DFT results

According to r²SCAN+rVV10, C₁₃H₉BrN₂O₂ [P2₁] has a shortest H–O bond length of 0.99 angstrom, a shortest C–H bond length of 1.08 angstrom, a shortest C–O bond length of 1.23 angstrom, a closest N–N contact distance of 1.26 angstrom, a closest C–C contact distance of 1.37 angstrom and a shortest C–Br bond length of 1.90 angstrom.
At the DFT (r2SCAN) level, Ca₂IrH₅ [I4mm] shows an effective hole mass parallel to the ab plane of 1.4 m₀ and a mh* (∥ c) of 1.2 m₀.
At the hybrid DFT (HSE06) level, PbCo(SeO₄)₂ [C2/m] shows a calculated min. direct gap of 4.32 eV and a calculated band gap in the presence of spin-orbit coupling of 4.11 eV.
According to r²SCAN+rVV10 with HSE06 band edges, a vertical PtSTe/HfNCl heterostructure of monolayers has a conduction band step from HfNCl to PtSTe of 0.399 eV.
At the DFT (r2SCAN) level, TlNdMo₂O₈ [P4/nnc] shows a 6s orbital population per Tl atom (occupied states) of 1.9, a band center ε_6s − E_VBM of occupied Tl states of -2.40 eV, a 6p orbital population per Tl atom (occupied states) of 0.4, a band center ε_6p − E_VBM of occupied Tl states of -2.57 eV, a 5d orbital population per Nd atom (occupied states) of 1.1 and a band center ε_5d − E_VBM of occupied Nd states of -3.03 eV.
At the r²SCAN+rVV10 level, P4/nmm LaCuOS(001) on I-4 Cu2ZnGeTe4(001) shows a work of separation per unit area of 1.20 J/m2, a minimum interfacial distance of 2.31 angstrom and an interface dipole of -0.25 eV.
According to DFT (r2SCAN), MgSc₂Zr₃N₆ [C2/m] has a visible light transmittance of a 10 nm film of 92 %, a hyperbolic bandwidth of 0.00 eV and a mean imaginary part of the interband dielectric function from 800 to 2500 nm of 5.1.
At the r²SCAN+rVV10 level, K₂Y₂ZrS₆ [C2/m] shows a heat of formation of -2.10 eV/atom.
In experiments on IrSbAs (P21/c), the density is 11.04 g/cm³ (arsenopyrite, 298 K). According to DFT (r2SCAN), IrSbAs [P2₁/c] has a formation energy relative to the convex hull of 108 meV per atom, a cohesive energy of 4.60 eV/atom, a calculated density of 10.76 g/cc and a formation energy per atom including spin-orbit coupling of -0.406 eV/atom.
According to HSE06 with spin–orbit coupling, conduction-band electrons in hexagonal sodium bismuthide [P6₃/mmc] has a thermopower S with 1e+19 carriers/cm³ at 300 K of -60 uV/K.
According to DFT (r2SCAN), ScZr₂Ru [Immm] has an elastic constant C44 of 58.9 GPa, an elastic constant C55 of 78.7 GPa and an elastic constant C66 of 45.0 GPa.
At the DFT (r2SCAN) level, CaY2S4 [Pnma] (at 300 K) shows a κ_lat (a axis) of 2.9 W/mK, a κph ∥ b of 5.1 W/mK and a lattice thermal conductivity along the c axis of 2.5 W/mK.
According to DFT (r2SCAN), Sc₅Zr₃ [Pmn2₁] has an elastic constant C11 of 127 GPa, an elastic constant C12 of 39.6 GPa, an elastic constant C13 of 38.7 GPa, an elastic constant C22 of 118 GPa, an elastic constant C23 of 46.2 GPa and an elastic constant C33 of 128 GPa.
At the DFT (r2SCAN) level, Cu₂HgGeS₂Te₂ [Fmm2] (remark: without LO-TO splitting) shows an ω_max(Γ) of 315 cm-1.
According to DFT (r2SCAN), Ni₅Al₆ [Immm] has a ρλ along the worst axis of 14.2 ×10⁻¹⁶ Ω m².
At the DFT (r2SCAN) level, AcFeCoB₂ [I-4m2] shows a N(EF) of 0.39 per eV per atom.
At the DFT (r2SCAN) level, NiAuF(021) [Cmc2₁] (top layer F, then Ni) shows a work function φ of 6.26 eV.
At the DFT (r2SCAN) level, LaPdCuSn2 [P21/m] shows a calculated band gap in the presence of spin-orbit coupling of 0.00 eV.
According to r²SCAN+rVV10 with dielectric-dependent hybrid r²SCAN band edges, F-43m CdTe(110) on P-4m2 CdZnTe2(100) [zincblende (110)] (remark: not checked against measurements) has a valence band step from CdZnTe₂ to CdTe of -0.10 eV and a conduction band step from CdZnTe₂ to CdTe of -0.30 eV.
According to r²SCAN+U, MnTi₂SbO₈ [Cmmm] (at T = 600 K) has a frequency below which phonons contribute 50% of κL of 112 cm-1 and a frequency below which phonons contribute 90% of κL of 319 cm-1.
According to DFT (r2SCAN), SrP₂TeO₈ [P2₁/c] has a principal EFG component Vzz at the Sr site of -4.24 ×10²¹ V/m², an asymmetry parameter of the electric field gradient at Sr of 0.96, an absolute value of eQV_zz/h at the strontium nucleus of 31.2 MHz, a highest zero-field quadrupole resonance frequency of the Sr nuclei of 4.80 MHz, a principal EFG component Vzz at the Te site of -38.1 ×10²¹ V/m² and an asymmetry parameter of the electric field gradient at Te of 0.35.
At the DFT (r2SCAN) level, Mg₂ZnMoO₆ [R3] (remark: signs depend on the cell's orientation) shows an ionic part of the EO coefficient r33 of -21.0 pm/V, an ionic part of the EO coefficient r13 of -4.18 pm/V, an ionic part of the EO coefficient r51 of -3.40 pm/V, an ionic part of the EO coefficient r11 of 0.78 pm/V, an ionic part of the EO coefficient r22 of -0.38 pm/V and an ionic part of the EO coefficient r41 of -0.06 pm/V.
At the DFT (r2SCAN) level, LaCo₂Si [Cmcm] shows a N(EF) of 0.52 per eV per atom.
According to SevenNet-l3i5 (machine-learned potential), YCuS₂ [P3m1] has a heat of formation of -1.38 eV/atom.
According to r²SCAN+U, RaMoF₅ [P2₁2₁2₁] has a magnetic moment per atom of 0.00 μB/atom.
At the DFT (r2SCAN) level, lanthanum fluoride selenide [P-6m2] shows a phonon free energy at 50 K of 32 meV per atom, a phonon free energy at 100 K of 28 meV per atom, a phonon free energy at 200 K of 9 meV per atom, a phonon free energy at 298 K of -21 meV per atom, a phonon free energy at 600 K of -155 meV per atom and a phonon free energy at 1000 K of -392 meV per atom.
At the DFT (r2SCAN) level, Be₃GePN₅(311) [C2] (remark: may be polar) shows a surface formation energy of 2.69 J/m2.
According to Stillinger-Weber (force field), Cd₄ZnSe₄S [P1] has a bulk elastic modulus of 58 GPa.
According to AMSET (on r²SCAN's bands), Mg5Te4Se [P3m1] has an electron drift mobility in the photodiode of 77.7 cm2/V·s and a hole mobility in the photodiode of 27.5 cm2/V·s.
At the HSE06 with spin–orbit coupling level, holes in Mg2Si2AsP3 [C2] shows a thermopower S with 1e+18 carriers/cm³ at 300 K of 408 uV/K, a thermopower S with 1e+19 carriers/cm³ at 300 K of 229 uV/K, a thermopower S with 1e+20 carriers/cm³ at 300 K of 139 uV/K and a thermopower S with 1e+21 carriers/cm³ at 300 K of 88 uV/K.
At the r²SCAN+rVV10 level, Ca₂SbF(110) [Cmce] (top layer Sb, then Ca) shows a surface formation energy of 0.83 J/m2.
At the PET-MAD-S 1.6 (machine-learned potential) level, Ga2AlN2As [P3m1] shows a bulk elastic modulus of 127 GPa.